First-principles data

| compound | space group | method | result |
|---|---|---|---|
| Y₂RhIrGa₄ | Amm2 | r2SCAN | interband ε2 (0.5 eV) 42; interband ε2 (0.75 eV) 33; interband ε2 (1 eV) 25; interband ε2 (1.25 eV) 23; interband ε2 (1.5 eV) 16; interband ε2 (2 eV) 17 |
| Y₂RhGa₃ | P6₃/mmc | r2SCAN | interband ε2 (0.5 eV) 38; interband ε2 (0.75 eV) 33; interband ε2 (1 eV) 37; interband ε2 (1.25 eV) 29; interband ε2 (1.5 eV) 19; interband ε2 (2 eV) 22 |
| CaTa₂Ru₃ | P4/mmm | r2SCAN | interband ε2 (0.5 eV) 49; interband ε2 (0.75 eV) 39; interband ε2 (1 eV) 37; interband ε2 (1.25 eV) 32; interband ε2 (1.5 eV) 27; interband ε2 (2 eV) 23 |
| CaCuSi | P6₃/mmc | r2SCAN | interband ε2 (3 eV) 3.6; interband ε2 (5 eV) 5.9 |
| Pd₄Pt₅Ga₄ | I4/m | r2SCAN | interband ε2 (0.5 eV) 68; interband ε2 (0.75 eV) 65; interband ε2 (1 eV) 42; interband ε2 (1.25 eV) 36; interband ε2 (1.5 eV) 29; interband ε2 (2 eV) 20 |
| V5TcSi2 | P-4m2 | r2SCAN | interband ε2 (3 eV) 25; interband ε2 (5 eV) 9.3 |
| MgPd₂P | Pnma | r2SCAN | interband ε2 (3 eV) 10; interband ε2 (5 eV) 7.0 |
| Y₃Mg₂Ir₂PtZn | Amm2 | r2SCAN | interband ε2 (0.5 eV) 60; interband ε2 (0.75 eV) 46; interband ε2 (1 eV) 39; interband ε2 (1.25 eV) 38; interband ε2 (1.5 eV) 31; interband ε2 (2 eV) 19 |
| TiWCr₄ | F4̄3m | r2SCAN | interband ε2 (0.5 eV) 57; interband ε2 (0.75 eV) 33; interband ε2 (1 eV) 25; interband ε2 (1.25 eV) 32; interband ε2 (1.5 eV) 35; interband ε2 (2 eV) 54 |
| USbS | P4/nmm | r2SCAN | interband ε2 (0.5 eV) 23; interband ε2 (0.75 eV) 19; interband ε2 (1 eV) 33; interband ε2 (1.25 eV) 16; interband ε2 (1.5 eV) 8.5; interband ε2 (2 eV) 5.9 |
| Ca₃Au₈Bi | R3m | r2SCAN | interband ε2 (0.5 eV) 77; interband ε2 (0.75 eV) 72; interband ε2 (1 eV) 63; interband ε2 (1.25 eV) 39; interband ε2 (1.5 eV) 27; interband ε2 (2 eV) 16 |
| NbNi₈ | I4/mmm | r2SCAN | interband ε2 (3 eV) 17; interband ε2 (5 eV) 7.4 |